Cs2Cu3TiF12 [P21/c]
functional: DFT-r2SCAN
phonon contribution to the Helmholtz free energy (T = 50 K): 45 meV per atom
phonon contribution to the Helmholtz free energy (T = 100 K): 41 meV per atom
phonon contribution to the Helmholtz free energy (T = 200 K): 24 meV per atom
phonon contribution to the Helmholtz free energy (T = 298 K): -3 meV per atom
phonon contribution to the Helmholtz free energy (T = 600 K): -124 meV per atom
phonon contribution to the Helmholtz free energy (T = 1000 K): -342 meV per atom

LiLa2RuO6 [P21/c]
functional: DFT-r2SCAN
phonon contribution to the Helmholtz free energy (T = 50 K): 60 meV per atom
phonon contribution to the Helmholtz free energy (T = 100 K): 58 meV per atom
phonon contribution to the Helmholtz free energy (T = 200 K): 48 meV per atom
phonon contribution to the Helmholtz free energy (T = 298 K): 29 meV per atom
phonon contribution to the Helmholtz free energy (T = 600 K): -64 meV per atom
phonon contribution to the Helmholtz free energy (T = 1000 K): -243 meV per atom

LaI [P63/mmc]
functional: r²SCAN+rVV10
phonon contribution to the Helmholtz free energy (T = 50 K): 17 meV per atom
phonon contribution to the Helmholtz free energy (T = 100 K): 10 meV per atom
phonon contribution to the Helmholtz free energy (T = 200 K): -20 meV per atom
phonon contribution to the Helmholtz free energy (T = 298 K): -61 meV per atom
phonon contribution to the Helmholtz free energy (T = 600 K): -233 meV per atom
phonon contribution to the Helmholtz free energy (T = 1000 K): -520 meV per atom

ordered Hf0.75Zr0.25S2 [R-3m]
functional: r²SCAN+rVV10
phonon contribution to the Helmholtz free energy (T = 50 K): 39 meV per atom
phonon contribution to the Helmholtz free energy (T = 100 K): 36 meV per atom
phonon contribution to the Helmholtz free energy (T = 200 K): 20 meV per atom
phonon contribution to the Helmholtz free energy (T = 298 K): -6 meV per atom
phonon contribution to the Helmholtz free energy (T = 600 K): -127 meV per atom
phonon contribution to the Helmholtz free energy (T = 1000 K): -346 meV per atom

ordered CdTe0.75S0.25 [Pmm2]
functional: r²SCAN+rVV10
phonon contribution to the Helmholtz free energy (T = 50 K): 20 meV per atom
phonon contribution to the Helmholtz free energy (T = 100 K): 12 meV per atom
phonon contribution to the Helmholtz free energy (T = 200 K): -18 meV per atom
phonon contribution to the Helmholtz free energy (T = 298 K): -60 meV per atom
phonon contribution to the Helmholtz free energy (T = 600 K): -231 meV per atom
phonon contribution to the Helmholtz free energy (T = 1000 K): -518 meV per atom

AgCrTiS4 (silver chromium titanium sulfide) [I212121]
functional: DFT-r2SCAN
phonon contribution to the Helmholtz free energy (T = 50 K): 40 meV per atom
phonon contribution to the Helmholtz free energy (T = 100 K): 37 meV per atom
phonon contribution to the Helmholtz free energy (T = 200 K): 21 meV per atom
phonon contribution to the Helmholtz free energy (T = 298 K): -4 meV per atom
phonon contribution to the Helmholtz free energy (T = 600 K): -123 meV per atom
phonon contribution to the Helmholtz free energy (T = 1000 K): -339 meV per atom

NiKIO6 [P312]
functional: DFT-r2SCAN
phonon contribution to the Helmholtz free energy (T = 50 K): 74 meV per atom
phonon contribution to the Helmholtz free energy (T = 100 K): 73 meV per atom
phonon contribution to the Helmholtz free energy (T = 200 K): 64 meV per atom
phonon contribution to the Helmholtz free energy (T = 298 K): 49 meV per atom
phonon contribution to the Helmholtz free energy (T = 600 K): -31 meV per atom
phonon contribution to the Helmholtz free energy (T = 1000 K): -191 meV per atom

Lu4Hf3O12 (lutetium hafnium oxide) [P-1]
functional: DFT-r2SCAN
phonon contribution to the Helmholtz free energy (T = 50 K): 62 meV per atom
phonon contribution to the Helmholtz free energy (T = 100 K): 60 meV per atom
phonon contribution to the Helmholtz free energy (T = 200 K): 50 meV per atom
phonon contribution to the Helmholtz free energy (T = 298 K): 32 meV per atom
phonon contribution to the Helmholtz free energy (T = 600 K): -60 meV per atom
phonon contribution to the Helmholtz free energy (T = 1000 K): -239 meV per atom

AuAgBaGeSe4 [C2]
functional: r²SCAN+rVV10
phonon contribution to the Helmholtz free energy (T = 50 K): 21 meV per atom
phonon contribution to the Helmholtz free energy (T = 100 K): 13 meV per atom
phonon contribution to the Helmholtz free energy (T = 200 K): -16 meV per atom
phonon contribution to the Helmholtz free energy (T = 298 K): -56 meV per atom
phonon contribution to the Helmholtz free energy (T = 600 K): -224 meV per atom
phonon contribution to the Helmholtz free energy (T = 1000 K): -507 meV per atom

Na2MnCr2Se6 (sodium manganese chromium selenide) [C2/m]
functional: DFT-r2SCAN
phonon contribution to the Helmholtz free energy (T = 50 K): 30 meV per atom
phonon contribution to the Helmholtz free energy (T = 100 K): 26 meV per atom
phonon contribution to the Helmholtz free energy (T = 200 K): 7 meV per atom
phonon contribution to the Helmholtz free energy (T = 298 K): -22 meV per atom
phonon contribution to the Helmholtz free energy (T = 600 K): -157 meV per atom
phonon contribution to the Helmholtz free energy (T = 1000 K): -395 meV per atom

Al2Te5 (aluminum telluride) [I4/m]
functional: r²SCAN+rVV10
phonon contribution to the Helmholtz free energy (T = 50 K): 26 meV per atom
phonon contribution to the Helmholtz free energy (T = 100 K): 20 meV per atom
phonon contribution to the Helmholtz free energy (T = 200 K): -6 meV per atom
phonon contribution to the Helmholtz free energy (T = 298 K): -42 meV per atom
phonon contribution to the Helmholtz free energy (T = 600 K): -197 meV per atom
phonon contribution to the Helmholtz free energy (T = 1000 K): -461 meV per atom

Dy2ZnS2O14Te2 [P-1]
functional: DFT-r2SCAN
phonon contribution to the Helmholtz free energy (T = 50 K): 78 meV per atom
phonon contribution to the Helmholtz free energy (T = 100 K): 76 meV per atom
phonon contribution to the Helmholtz free energy (T = 200 K): 66 meV per atom
phonon contribution to the Helmholtz free energy (T = 298 K): 48 meV per atom
phonon contribution to the Helmholtz free energy (T = 600 K): -39 meV per atom
phonon contribution to the Helmholtz free energy (T = 1000 K): -208 meV per atom

Sr4MnF10 (strontium manganese fluoride) [I4/m]
functional: r²SCAN+U
phonon contribution to the Helmholtz free energy (T = 50 K): 40 meV per atom
phonon contribution to the Helmholtz free energy (T = 100 K): 38 meV per atom
phonon contribution to the Helmholtz free energy (T = 200 K): 24 meV per atom
phonon contribution to the Helmholtz free energy (T = 298 K): 0.0 meV per atom
phonon contribution to the Helmholtz free energy (T = 600 K): -115 meV per atom
phonon contribution to the Helmholtz free energy (T = 1000 K): -327 meV per atom

YPd3S4 (yttrium palladium sulfide) [Pm-3n]
functional: DFT-r2SCAN
phonon contribution to the Helmholtz free energy (T = 50 K): 36 meV per atom
phonon contribution to the Helmholtz free energy (T = 100 K): 32 meV per atom
phonon contribution to the Helmholtz free energy (T = 200 K): 14 meV per atom
phonon contribution to the Helmholtz free energy (T = 298 K): -14 meV per atom
phonon contribution to the Helmholtz free energy (T = 600 K): -142 meV per atom
phonon contribution to the Helmholtz free energy (T = 1000 K): -371 meV per atom

La2O2Se [P-3m1]
functional: DFT-r2SCAN
phonon contribution to the Helmholtz free energy (T = 50 K): 40 meV per atom
phonon contribution to the Helmholtz free energy (T = 100 K): 37 meV per atom
phonon contribution to the Helmholtz free energy (T = 200 K): 21 meV per atom
phonon contribution to the Helmholtz free energy (T = 298 K): -5 meV per atom
phonon contribution to the Helmholtz free energy (T = 600 K): -125 meV per atom
phonon contribution to the Helmholtz free energy (T = 1000 K): -342 meV per atom

V3Co20B6 (vanadium cobalt boride) [Fm-3m]
functional: DFT-r2SCAN
phonon contribution to the Helmholtz free energy (T = 50 K): 53 meV per atom
phonon contribution to the Helmholtz free energy (T = 100 K): 52 meV per atom
phonon contribution to the Helmholtz free energy (T = 200 K): 42 meV per atom
phonon contribution to the Helmholtz free energy (T = 298 K): 24 meV per atom
phonon contribution to the Helmholtz free energy (T = 600 K): -71 meV per atom
phonon contribution to the Helmholtz free energy (T = 1000 K): -255 meV per atom

layered CrLiO2
functional: r²SCAN+U
phonon contribution to the Helmholtz free energy (T = 50 K): 75 meV per atom
phonon contribution to the Helmholtz free energy (T = 100 K): 74 meV per atom
phonon contribution to the Helmholtz free energy (T = 200 K): 69 meV per atom
phonon contribution to the Helmholtz free energy (T = 298 K): 58 meV per atom
phonon contribution to the Helmholtz free energy (T = 600 K): -11 meV per atom
phonon contribution to the Helmholtz free energy (T = 1000 K): -157 meV per atom

CaMg2Se3 (calcium magnesium selenide) [Immm]
functional: DFT-r2SCAN
phonon contribution to the Helmholtz free energy (T = 50 K): 29 meV per atom
phonon contribution to the Helmholtz free energy (T = 100 K): 25 meV per atom
phonon contribution to the Helmholtz free energy (T = 200 K): 6 meV per atom
phonon contribution to the Helmholtz free energy (T = 298 K): -25 meV per atom
phonon contribution to the Helmholtz free energy (T = 600 K): -162 meV per atom
phonon contribution to the Helmholtz free energy (T = 1000 K): -403 meV per atom

koettigite (Zn3(AsO4)2·8H2O)
functional: r²SCAN+rVV10
phonon contribution to the Helmholtz free energy (T = 50 K): 177 meV per atom
phonon contribution to the Helmholtz free energy (T = 100 K): 176 meV per atom
phonon contribution to the Helmholtz free energy (T = 200 K): 170 meV per atom
phonon contribution to the Helmholtz free energy (T = 298 K): 159 meV per atom
phonon contribution to the Helmholtz free energy (T = 600 K): 99 meV per atom
phonon contribution to the Helmholtz free energy (T = 1000 K): -22 meV per atom

ordered inverse spinel TiZn2O4
functional: DFT-r2SCAN
phonon contribution to the Helmholtz free energy (T = 50 K): 63 meV per atom
phonon contribution to the Helmholtz free energy (T = 100 K): 62 meV per atom
phonon contribution to the Helmholtz free energy (T = 200 K): 52 meV per atom
phonon contribution to the Helmholtz free energy (T = 298 K): 36 meV per atom
phonon contribution to the Helmholtz free energy (T = 600 K): -52 meV per atom
phonon contribution to the Helmholtz free energy (T = 1000 K): -225 meV per atom

RbNa5Be8O11 [P-1]
functional: DFT-r2SCAN
phonon contribution to the Helmholtz free energy (T = 50 K): 87 meV per atom
phonon contribution to the Helmholtz free energy (T = 100 K): 86 meV per atom
phonon contribution to the Helmholtz free energy (T = 200 K): 78 meV per atom
phonon contribution to the Helmholtz free energy (T = 298 K): 64 meV per atom
phonon contribution to the Helmholtz free energy (T = 600 K): -11 meV per atom
phonon contribution to the Helmholtz free energy (T = 1000 K): -162 meV per atom

Ag2CaP4O12 [P4/nbm]
functional: DFT-r2SCAN
phonon contribution to the Helmholtz free energy (T = 50 K): 88 meV per atom
phonon contribution to the Helmholtz free energy (T = 100 K): 86 meV per atom
phonon contribution to the Helmholtz free energy (T = 200 K): 76 meV per atom
phonon contribution to the Helmholtz free energy (T = 298 K): 60 meV per atom
phonon contribution to the Helmholtz free energy (T = 600 K): -23 meV per atom
phonon contribution to the Helmholtz free energy (T = 1000 K): -184 meV per atom

Ba3NiNb2O9 (barium nickel niobium oxide) [P-3m1]
functional: r²SCAN+U
phonon contribution to the Helmholtz free energy (T = 50 K): 57 meV per atom
phonon contribution to the Helmholtz free energy (T = 100 K): 55 meV per atom
phonon contribution to the Helmholtz free energy (T = 200 K): 43 meV per atom
phonon contribution to the Helmholtz free energy (T = 298 K): 24 meV per atom
phonon contribution to the Helmholtz free energy (T = 600 K): -75 meV per atom
phonon contribution to the Helmholtz free energy (T = 1000 K): -261 meV per atom

BeSiAsP [I212121]
functional: DFT-r2SCAN
phonon contribution to the Helmholtz free energy (T = 50 K): 63 meV per atom
phonon contribution to the Helmholtz free energy (T = 100 K): 62 meV per atom
phonon contribution to the Helmholtz free energy (T = 200 K): 53 meV per atom
phonon contribution to the Helmholtz free energy (T = 298 K): 37 meV per atom
phonon contribution to the Helmholtz free energy (T = 600 K): -49 meV per atom
phonon contribution to the Helmholtz free energy (T = 1000 K): -219 meV per atom